Computed values

formula & functional & unit cell volume [Å³] & number of formula units Z & volume per atom [Å³] \\
\hline
wurtzite magnesium telluride & PBE+D3(BJ) & 131.9 & 2 & 32.96 \\